Computed values

| formula | space group | case | method | remark | result |
|---|---|---|---|---|---|
| FeV2Se4 | Cm | calculated at 600 K | r2SCAN | - | cubic forces at classical thermal displacements percent of harmonic 25; four phonon percent of heat carrying phonons scattering 13; tunnelling percent of conductivity 15 |
| magnesium telluride | R-3m | calculated at 600 K | r2SCAN+rVV10 | - | lattice thermal conductivity 2.9 W/(m K); isotopically pure lattice thermal conductivity 2.9 W/(m K); lattice thermal conductivity in 100 nm grains 2.0 W/(m K); lattice thermal diffusivity 2.4 mm²/s; isochoric heat capacity 1.23 MJ/(m³ K); heat capacity weighted anharmonic linewidth percent of frequency 3.7 |
| La2Cu4AgGe3 | P-4m2 | - | r2SCAN | - | absorption of a small sphere in water (400 to 700 nm) 18 μm²/μm³; absorption of a small sphere in water (700 to 1350 nm) 6.1 μm²/μm³ |
| Pd3In2As | Cmcm | - | r2SCAN | - | states at the Fermi level 0.48 per eV per atom |
| zincblende zinc telluride | - | interstitial N (N_{i}) diffusion, charge state -1 | HSE06 | The final single points moved r2SCAN's barrier by +0.13 eV, so it depends on the k-points, or on which electronic state a run finds; this method missed its lab check | migration barrier (in all three dimensions) 0.91 eV |
| BaMgZn3 | P4_2/mmc | - | r2SCAN | - | width of hyperbolic range 0.00 eV; mean interband ε2 from 800 to 2500 nm 32 |
| ScCu2AgGa2 | P-3m1 | - | r2SCAN | - | bulk modulus 106 GPa |
| Hf2VN4 | Pnma | - | r2SCAN | - | density 10.57 g/cm³; energy above competing phases 113 meV/atom; cohesive energy 6.74 eV/atom; states at Fermi level 0.18 per eV per atom |
| TiVO4 | I41md | - | r2SCAN+U | - | volume 10.1 Å³/atom |
| gadolinium fluoride sulfate | Pnma | - | r2SCAN | - | bulk over shear modulus 2.64; longitudinal sound speed 5.73 km/s; transverse sound speed 2.87 km/s; mean sound speed 3.22 km/s; Debye temperature 401 K; minimum lattice thermal conductivity 1.1 W/(m K) |
| ScZnAl | P-6m2 | - | r2SCAN | - | resistivity times mean free path along worst axis 12.4 ×10⁻¹⁶ Ω m² |
| VFe5S8 | Pm | - | CHGNet 0.3.0 (machine-learned potential) | - | volume 16.1 Å³/atom |
| MgBi2ZrO6 | R-3 | - | r2SCAN | doubtful | hole mass (harmonic mean over directions) 1.822 m_e |
| tungsten tetraboride | P6_3/mmc | - | r2SCAN+D3 | - | volume 8.2 Å³/atom |
| double perovskite Sr2InOsO6 | - | calculated at 600 K | r2SCAN | - | lattice thermal conductivity (a) 2.3 W/(m K); lattice thermal conductivity (b) 2.2 W/(m K); lattice thermal conductivity (c) 2.3 W/(m K) |
| Y4In2CN | P-3m1 | - | r2SCAN | - | field gradient Vzz (In) -32.7 ×10²¹ V/m²; field gradient's asymmetry (In) 0.00; quadrupole coupling size (In) 611 MHz; highest NQR line (In) 102 MHz; field gradient Vzz (C) 0.57 ×10²¹ V/m²; field gradient's asymmetry (C) 0.00 |
| Ni2Ge on AlGaSb2(001) | - | - | r2SCAN with HSE06 band edges | this method failed a lab check: a barrier's change between two contacts on one III–V crystal; this method failed a lab check: a barrier's change between two nitrides or other such compounds on Si or Ge | electron barrier 0.46 eV; hole barrier 0.39 eV |
| Mg2P2Se6 | R-3 | holes | HSE06 + spin-orbit coupling | - | Seebeck coefficient at 600 K (doping 1e+18 per cm³) 685 μV/K; Seebeck coefficient at 600 K (doping 1e+19 per cm³) 486 μV/K; Seebeck coefficient at 600 K (doping 1e+20 per cm³) 288 μV/K; Seebeck coefficient at 600 K (doping 1e+21 per cm³) 103 μV/K |
| CsNH2 | P1 | - | r2SCAN | - | quadrupole coupling size (N) 3.84 MHz; highest NQR line (N) 3.62 MHz |
| BaAu3Al2 | Cmcm | - | r2SCAN | - | wavelength (dip in reflectance) 470 nm; reflectance (dip in reflectance) 48 % |
| KNa2H3F6 | C2/m | - | HSE06+BSE | - | binding energy of the lowest direct exciton 2.301 eV; energy of the lowest bright exciton 6.963 eV; refractive index at 589 nm with excitons 1.370 |
| BaV(SO4)2 | R-3 | - | r2SCAN+U | - | mean electron effective mass 11.00 m_e |
| Na2MoBr6 | R-3 | - | r2SCAN+rVV10 | - | lowest optical phonon at the zone centre (negative if imaginary) 30.92 cm⁻¹ |
| RhPtGe2 | Pmc2_1 | - | r2SCAN | - | electrons per atom (filled shells, Rh 4d) 8.4; band centre from the Fermi level (filled shells, Rh 4d) -3.07 eV; electrons per atom (filled shells, Pt 5d) 8.9; band centre from the Fermi level (filled shells, Pt 5d) -4.14 eV; electrons per atom (filled shells, Ge 4s) 1.4; band centre from the Fermi level (filled shells, Ge 4s) -9.28 eV |